DFT results

r2SCAN gives KIrF6 [R-3] a field gradient Vzz (K) of 1.06 ×10²¹ V/m², a field gradient's asymmetry (K) of 0.57, a quadrupole coupling size (K) of 1.55 MHz, a highest NQR line (K) of 0.815 MHz, a field gradient Vzz (F) of 17.9 ×10²¹ V/m² and a field gradient's asymmetry (F) of 0.40.

PBEsol gives Ir₄As₄Se₃S [R3, No. 146] a lowest optical phonon at the zone centre (negative if imaginary) of 117.8 cm⁻¹, a mean electronic relative permittivity of 16.72 and a long-wavelength refractive index (mean over directions) of 4.089.

r2SCAN+rVV10 predicts that Ba2SnSe2S2 [P21/m] has a mean on site force constant (Ba) of 59 N/m, a mean on site force constant (Sn) of 242 N/m, a mean on site force constant (Se) of 82 N/m and a mean on site force constant (S) of 109 N/m.

r2SCAN gives Sr2RhPtIn4 [Amm2] a unscreened plasma energy of free electrons of 4.29 eV, a least unscreened plasma energy over polarisations of 3.44 eV, a lowest plasmon of 11.63 eV, a plasmonic quality −ε1/ε2 at 633 nm of 0.20, a sunlight absorbed by an opaque piece of 42 % and a daylight through a 10 nm film of 33 %.

HSE06 gives the copper niobium vanadium telluride Cu₆NbVTe₈ [P4̄m2, No. 115] a calculated band gap of 1.4 eV.

r2SCAN predicts that the zirconium cobalt boride Zr₂Co₅B₄ [Fmmm, No. 69] has a permittivity at 633 nm (ε1) of -0.54 and a permittivity at 633 nm (ε2) of 23.

r2SCAN predicts that Sc₁₂MgCo₅ intermetallic [Immm, No. 71] has a states at the Fermi level of 0.82 per eV per atom.

r2SCAN with HSE06 band edges gives N on O's site in CsTaB2O6 [Pmn21] (site 2a at 0 0.48 0.74, in the growth that favours it most) a formation energy with Fermi level in mid gap of 2.44 eV.

r2SCAN with spin–orbit coupling gives mobile electrons in Zn₂NI [Pnma, No. 62] a highest power factor over relaxation time (300 K) of 1.8 ×10¹⁰ W/(m K² s), a highest power factor over relaxation time (600 K) of 5.0 ×10¹⁰ W/(m K² s) and a highest power factor over relaxation time (900 K) of 9.0 ×10¹⁰ W/(m K² s).

r2SCAN predicts that Ca2Ni2Ge [C2/c] has a reflectance (450 nm) of 46 %, a reflectance (550 nm) of 53 %, a reflectance (633 nm) of 55 % and a reflectance (650 nm) of 56 %.

r2SCAN+SOC gives the barium lutetium oxide Ba₂Lu₂O₅ [P4/mmm, No. 123] (pressure: 12 GPa) a calculated smallest direct gap of 2.609 eV.

HSE06 gives the (0 0 1) surface plane of C₂₂H₁₈CuN₁₀O₁₄S₄ [P1̄, No. 2] (top layer H (out of COH), then a half layer of C, H (out of NH), NH, a half layer of C, N (out of ON), H, H (out of OH) and H, from the bulk band edges) a surface ionization energy of 6.7 eV.